Task: estimate the r2SCAN meta-GGA result for Ba₄CuZn₃Si₁₉ (barium copper zinc silicide) in R3c.
Answer: unit cell volume (hexagonal axes) 3370 Å³, number of atoms in the cell 162 and volume per atom 20.80 Å³

Q: What does r2SCAN meta-GGA give for the Tc-Rh compound TcRh in P6̄m2?
A: The volume of the unit cell (2 atoms) is 27.70 Å³ and the volume per atom is 13.85 Å³.

Task: estimate the DFT (PBEsol) result for the Ir-Pd compound Ir₂Pd₃ in Immm.
Answer: unit cell volume (10 atoms) 142.8 Å³ and volume per atom 14.28 Å³

Task: estimate the PET-OMat-S (machine-learned potential) result for the Ru-Ni compound Ru₃Ni in Cmc2₁.
Answer: unit cell volume (Z = 4) 210.1 Å³